Simulation summary

With r2SCAN+rVV10, we obtain for Cs3BiF (space group P21/c) an avg. Bader vol. (Cs) of 41.8 Å^3, an avg. Bader vol. (Bi) of 62.6 Å^3 and an avg. Bader vol. (F) of 19.0 Å^3.